Nb4Mo10P7S14 (P63) | r2SCAN+rVV10 | conventional cell volume 1196 Å³ | number of atoms in the cell 70 | volume per atom 17.09 Å³